Calculated properties

Formula & Symmetry & Case & Method & Remark & Result \\
\hline
Nb2WZn & P4/mmm & - & HSE & without LO-TO splitting & highest Γ-point phonon frequency 233 cm^-1 \\
AuAlTe2 & Ibam & aluminum self-interstitial & r2SCAN+rVV10 with HSE06 band edges & further charges may be stable & PL FWHM (300 K, electron capture, initial charge +2) 0.18 eV \\
BaEuAg2Cu2Ge4 & C222 & +2% uniaxial strain parallel to [001] & r²SCAN & - & net spin moment 0.68 μB/atom \\
IrSnTe4 & C2/m & - & r²SCAN & - & DOS near E_F (about ±0.2 eV) 0.441 states/eV per atom \\
RhPdAs & F-43m & in the RhNiAs lattice & HSEsol+SOC & - & DOS near E_F (about ±0.2 eV) 0.332 states/eV per atom; average band velocity magnitude at E_F 6.470 10⁵ m/s \\
Cd4OS3 & Pmn21 & self-localized electron & r²SCAN & no self-trapped carrier was found & self-trapping energy E_ST 0.00 eV \\
Co5Ni2Rh & Pmmn & - & r2SCAN + spin-orbit coupling & - & magnetic anisotropy energy (MAE) 0.025 meV per magnetic atom; μ₀H_a 0.52 T; dimensionless magnetic hardness (κ) 0.41; BH_max limit 415 kJ/m³; spin part of the magnetisation 1.52 T \\
Cu2InSe3 & Cc & - & r²SCAN & - & average Bader charge of Cu 0.47 e; average Bader charge of In 1.10 e; average Bader charge of Se -0.68 e \\
Cs2CaCu3F12 & R-3m & - & r²SCAN & - & transport spin polarization P_t -62 % \\
Ba9Pt2Au4 & P-3c1 & - & r²SCAN & - & Fermi-level density of states 0.60 per eV per atom \\
Cu2Cr3GeS8 & R-3m & - & r²SCAN & - & single-axis rms displacement u_rms (Cu, 298 K) 0.093 Å; single-axis rms displacement u_rms (Cr, 298 K) 0.076 Å; single-axis rms displacement u_rms (Ge, 298 K) 0.085 Å; single-axis rms displacement u_rms (S, 298 K) 0.078 Å \\
(131) Pr2NiSn6 surface & Cmmm & non-spin-polarized & r²SCAN & - & work function φ 3.87 eV \\
Ag2InBSe4 & I-4 & CB electrons & HSE06 + spin-orbit coupling & - & Seebeck coefficient (1e+18 cm⁻³ doping, 300 K) -238 uV/K; Seebeck coefficient (1e+19 cm⁻³ doping, 300 K) -85 uV/K; Seebeck coefficient (1e+20 cm⁻³ doping, 300 K) -23 uV/K \\
NaGe3SbTe5 & R3m & - & r2SCAN+rVV10 & - & energy above hull (E_hull) 30 meV atom⁻¹; E_coh per atom 3.09 eV per atom; density ρ 5.84 g/cc; formation energy with SOC -0.220 eV per atom \\
K2InGaSb2 & Cm & - & HSE & - & calculated bandgap energy 0.36 eV \\
In2UO6 & P321 & - & r²SCAN & - & electron self-trapping energy 0.63 eV; self-trapped electron level depth 1.30 eV \\
RhPdGe2 & Pmc21 & - & r²SCAN & - & λ_ep 0.49; share of the total EPC constant due to the three lowest-frequency phonon branches 37 %; superconducting critical temperature T_c 0.83 K; anisotropic T_c 1.1 K; superconducting transition temperature from the McMillan formula 0.98 K; superconducting transition temperature from the Allen–Dynes formula 1.0 K \\
MoNiPd & Imm2 & - & r²SCAN & - & shortest Mo–Pd bond length 2.60 Å; shortest Mo–Ni bond length 2.62 Å \\
Zn2BPN4 & Pc & - & r²SCAN & - & net spin moment 0.00 μB/atom \\
CaCrF5 & C2/c & at T = 300 K & r2SCAN+U & - & lattice thermal conductivity κ_L 3.0 W/m·K; monoisotopic lattice thermal conductivity 3.0 W/m·K; lattice thermal conductivity κ_L for 100 nm grains 2.7 W/m·K; lattice thermal diffusivity 1.2 mm²/s; isochoric heat capacity Cv 2.43 MJ/(m³ K); specific-heat-weighted anharmonic phonon linewidth in percent of frequency 5.3 \\
(001) IrSb2 surface & P21/c & top layer Sb, then Sb and Ir & r²SCAN & - & specific surface energy 1.09 J/m^2 \\
SrCa3Se4 & Cmmm & - & r2SCAN+rVV10 & - & avg. on-site spring constant k of Sr 95 N/m; avg. on-site spring constant k of Ca 75 N/m; avg. on-site spring constant k of Se 84 N/m \\
Sr2CaWO6 & Pmmn & - & r²SCAN & - & energy above hull (E_hull) 65 meV atom⁻¹; E_coh per atom 6.06 eV per atom; density ρ 5.77 g/cc; formation energy with SOC -2.988 eV per atom \\
Cs(H3PO4)(H2PO4) & P21/c & - & r2SCAN shifted to the HSE06 gap & - & static refractive index n(0) 1.51; electronic contribution to the dielectric constant 2.28; real part of the complex refractive index at 589 nm 1.52; long-wavelength birefringence 0.029; double refraction for 589 nm light 0.030; Abbe coefficient 86 \\